Calculated properties

Crystal  Space group  Case  Theory  Result
CdPbOCl2  P21/c, #14  at 300 K  r2SCAN  lattice thermal conductivity (a) 0.73 W/(m K); lattice thermal conductivity (b) 0.64 W/(m K); lattice thermal conductivity (c) 1.3 W/(m K)
zinc orthotitanate  P4322, #95  at 300 K  r2SCAN  lattice thermal conductivity (a) 5.3 W/(m K); lattice thermal conductivity (b) 5.3 W/(m K); lattice thermal conductivity (c) 5.2 W/(m K)
AgLaOSe  P4/nmm, #129  at 300 K  r2SCAN  lattice thermal conductivity (a) 2.4 W/(m K); lattice thermal conductivity (b) 2.4 W/(m K); lattice thermal conductivity (c) 0.59 W/(m K)
Lu2Ba2O5  Ima2, #46  at 300 K  r2SCAN  lattice thermal conductivity 2.5 W/(m K); isotopically pure lattice thermal conductivity 2.5 W/(m K); lattice thermal conductivity in 100 nm grains 1.8 W/(m K); lattice thermal diffusivity 1.3 mm²/s; isochoric heat capacity 2.01 MJ/(m³ K); heat capacity weighted anharmonic linewidth percent of frequency 3.4
HfCa2S4  Cmmm, #65  at 300 K  r2SCAN  lattice thermal conductivity (a) 4.3 W/(m K); lattice thermal conductivity (b) 4.0 W/(m K); lattice thermal conductivity (c) 8.8 W/(m K)
SrNiPuO6  C2/c  at 600 K  r2SCAN+U  lattice thermal conductivity 2.4 W/(m K); isotopically pure lattice thermal conductivity 2.4 W/(m K); lattice thermal conductivity in 100 nm grains 2.0 W/(m K); lattice thermal diffusivity 0.87 mm²/s; isochoric heat capacity 2.73 MJ/(m³ K); heat capacity weighted anharmonic linewidth percent of frequency 4.0
BiMnK  P4/nmm, #129  at 300 K  r2SCAN+rVV10  lattice thermal conductivity (a) 3.4 W/(m K); lattice thermal conductivity (b) 3.4 W/(m K); lattice thermal conductivity (c) 1.4 W/(m K)
Sr3Fe2(SeO3)6  R-3c  at 600 K  r2SCAN+U  lattice thermal conductivity 1.3 W/(m K); isotopically pure lattice thermal conductivity 1.3 W/(m K); lattice thermal conductivity in 100 nm grains 1.2 W/(m K); lattice thermal diffusivity 0.53 mm²/s; isochoric heat capacity 2.51 MJ/(m³ K); heat capacity weighted anharmonic linewidth percent of frequency 5.1